* GaTaO4 (space group C2/m): MACE-MPA-0 (machine-learned potential) E_form -2.60 eV per atom
* chalcopyrite CaGeN2: rev-vdW-DF2 E_form -0.78 eV per atom
* K2CuAgHf2Te6 (space group Amm2, #38): rev-vdW-DF2 E_form -0.73 eV per atom
* HfPt6In (space group P4/mmm, #123): r2SCAN E_form -0.83 eV per atom
* Rb2TcI2Cl4 (space group I4/mmm, #139): r2SCAN+rVV10 E_form -1.46 eV per atom
* CoPtPd2Si5 (space group P3m1, #156): r2SCAN E_form -0.27 eV per atom
* InNbO4 (space group Pnc2, #30): PBEsol E_form -2.28 eV per atom
* LaZnGa (space group Imm2, #44): LDA E_form -0.55 eV per atom
* Al5As4Bi (space group I-4, #82): PBEsol E_form -0.31 eV per atom
* Ba3GeO5 (space group P-43m, #215): mBEEF E_form -2.76 eV per atom
* BaPbF6 (space group R-3, #148): r2SCAN E_form -2.96 eV per atom
* Rh2Cu3 (space group I4/mmm): r2SCAN E_form 0.09 eV per atom
* Sc6InGaN8 (space group C2): rSCAN (remark: doubtful: it includes the strain energy of another functional's geometry) E_form -1.64 eV per atom
* CuZn2GaTe4 (space group I-42m): r2SCAN+rVV10 E_form -0.42 eV per atom
* MoPd2 (space group Immm, #71): RPA@r2SCAN E_form -0.13 eV per atom
* LaYC2 (space group Pmn2_1, #31): r2SCAN E_form -0.32 eV per atom